Simulation summary

Formula, Symmetry, Case, Method, Remark, Result
BiNiO(AsO4), P-1, "neutral O vacancy, O-rich", r2SCAN+U, -, formation energy 2.68 eV
CoRu3Cu4, No. 99, -, DFT (r2SCAN), -, density of states within about 0.2 eV of the Fermi level 0.762 states/eV per atom
ordered Mg0.25Hg0.75S, No. 156, strained +6.75% in shear between [1-100] and [0001], hybrid DFT (HSE06), -, lowest optical phonon at the zone centre (negative if imaginary) 24.07 cm⁻¹
beta-Si3N4, P63/m, N vacancy, hybrid DFT (HSE06), -, transition level above valence band (+3/+1) 0.55 eV; transition level below conduction band (+3/+1) 5.22 eV; transition level above valence band (+1/0) 2.85 eV; transition level below conduction band (+1/0) 2.93 eV; transition level above valence band (0/-1) 3.01 eV; transition level below conduction band (0/-1) 2.77 eV
NaAlVO4, I-4, -, TM, -, formation energy -2.42 eV/atom
half-Heusler ZrCoBi, -, -, DFT (r2SCAN), -, volume 19.7 Å³/atom
La3PtZn3, No. 44, -, DFT (r2SCAN), -, states at Fermi level with spin-orbit coupling 0.86 per eV per atom; cohesive energy with spin-orbit coupling 3.60 eV/atom
GdOS, Cmce, -, DFT (r2SCAN), -, electron effective mass 0.65 m_e
Cr2MnSi6, No. 21, -, DFT (r2SCAN), -, resistivity times mean free path along worst axis 109 ×10⁻¹⁶ Ω m²
TaNi4Al3, R-3m, -, DFT (r2SCAN), -, volume 12.5 Å³/atom
ScGaGe, Cmmm, -, DFT (r2SCAN), -, elastic constant (C44) 27.0 GPa; elastic constant (C55) 65.9 GPa; elastic constant (C66) 49.1 GPa
NaAuI2, No. 166, -, r2SCAN+rVV10, -, quadrupole coupling size (I) 814 MHz; highest NQR line (I) 244 MHz
Sr4SnTe5, No. 79, -, r2SCAN+rVV10, -, elastic constant (C16) -13.1 GPa
albertiniite (FeSO3·3H2O), -, -, hybrid DFT (HSE06), -, computed least direct gap 4.21 eV
YAu3, No. 223, -, DFT (r2SCAN), -, formation energy -0.74 eV/atom
1:2 ordered perovskite barium magnesium niobate, -, electrons, r2SCAN + spin-orbit coupling, -, highest power factor over relaxation time (300 K) 24 ×10¹⁰ W/(m K² s); highest power factor over relaxation time (600 K) 54 ×10¹⁰ W/(m K² s); highest power factor over relaxation time (900 K) 73 ×10¹⁰ W/(m K² s)
Sr2RhTaO6, I4/m, Ti on Ta's site, r2SCAN with HSE06 band edges, further charges may be stable, emission width at 300 K (electron capture at charge 0) 0.47 eV
BaSm2ZnO5, No. 62, -, PBE+D3, "of the electrons alone, at long wavelengths", refractive index 2.16; birefringence 0.0341
AgSnSe2 (silver tin diselenide), No. 166, -, DFT (r2SCAN), -, plasma frequency 4.81 eV; rms Fermi velocity 9.19 ×10⁵ m/s; resistivity times mean free path 19.8 ×10⁻¹⁶ Ω m²; lowest plasma frequency 4.46 eV; highest plasma frequency 4.97 eV; resistivity times mean free path along best axis 18.7 ×10⁻¹⁶ Ω m²
LaAuGe, No. 186, -, DFT (r2SCAN), -, states at the Fermi level per eV per atom of its element (La 5d) 0.35; states at the Fermi level per eV per atom of its element (La 4f) 0.029; states at the Fermi level per eV per atom of its element (Au 5d) 0.021; states at the Fermi level per eV per atom of its element (Ge 4s) 0.005; states at the Fermi level per eV per atom of its element (Ge 4p) 0.087
RbNaAl2Cl8, R-3, -, r2SCAN+rVV10, -, energy above hull 0.0 meV/atom; cohesive energy 3.71 eV/atom; density 2.34 g/cm³
NaBiS2, R-3m, -, DFT (r2SCAN), -, magnetic moment 0.00 μB/atom
TbBi2O4Cl, No. 123, T/K = 300, DFT (r2SCAN), -, cubic forces at classical thermal displacements percent of harmonic 15; four phonon percent of heat carrying phonons scattering 9; tunnelling percent of conductivity 3
Fe2Co5, No. 12, -, DFT (r2SCAN), -, formation energy -0.12 eV/atom